DFT results

At the r²SCAN level, beta-WLa₂O₆ [P2₁2₁2₁] shows a maximum e_31,f of a clamped film of 0.60 C/m2 and a highest figure of merit for piezoelectric energy harvesting of 1.1 GPa.
At the r²SCAN level, RuB2-type OsB₂ (under biaxial strain of +1% in the (001) plane) shows a longest Os–X distance (X = first-shell neighbor) of 2.294 angstrom and a strain perpendicular to the (001) plane of -0.401 %.
At the r²SCAN's bands fitted to HSE06's (with spin-orbit coupling) level, half-Heusler SnRhTa shows a HSE06+SOC band gap of the bands used of 1.45 eV.
According to GGA-PBEsol, SbAs₃N₄O₄ [P1] has a mean high-frequency relative permittivity of 4.187 and a long-wavelength refractive index n_∞ averaged over polarisation directions of 2.046.
According to r²SCAN+rVV10, a tetragonal TiAlN₂ (110) [rock salt (100)]/cubic CdSe (110) stack, coincidence cell 2 has a shortest distance across the interface of 2.48 angstrom and an interface dipole Δ of -1.98 eV.
According to r²SCAN+U shifted to the HSE06 gap, FeRb₂F₅ [P4/mmm] has a refractive index n (λ → ∞) of 1.44, an electronic part of the relative permittivity (ε_el) of 2.07, a refractive index at 589 nm of 1.45, a double refraction at long wavelengths of 0.010, a birefringence at a wavelength of 589 nm of 0.012 and an Abbe no. of 55.
At the r²SCAN level, LiSb₃O₄I₂ [Amm2] shows a mean net atomic charge of Li from Bader analysis of 0.92 e, a mean net atomic charge of Sb from Bader analysis of 1.85 e, a mean net atomic charge of O from Bader analysis of -1.32 e and a mean net atomic charge of I from Bader analysis of -0.59 e.
According to r²SCAN+U, BaFe(SeO4)2 [P-1] has a first-neighbor distance r(Se–O) of 1.65 angstrom, a first-neighbor distance r(Fe–O) of 2.12 angstrom and a first-neighbor distance r(Ba–O) of 2.94 angstrom.
According to r²SCAN+U, TiMn₂O₆ [P4₂/mnm] has a site magnetic moment (max.) of 2.53 μ_B, a magnetic polarization J of 0.00 T and a magnetic energy difference ΔE = E_other − E_FM (lowest-energy other order) of -14 meV per magnetic atom.
At the r²SCAN+rVV10 level, GdOBr [P4/nmm] shows an ab-plane hole mass of 2.2 mₑ and a hole eff. mass (c direction) of 1.4 mₑ.
At the r²SCAN level, CuBaP [P6̄m2] (at a temperature of 600 K) shows an ω at 50% κ_ph accumulation of 53 cm^-1 and an ω at 90% κ_ph accumulation of 109 cm^-1.
At the r²SCAN level, MgSc₃O [Cm] shows a shear modulus of 43.0 GPa, an elastic modulus of 108 GPa, a lateral contraction ratio ν of 0.26, a density of 2.96 g/cc, a bulk modulus of elasticity of 73.5 GPa and a universal elastic anisotropy (A_U) of 0.12.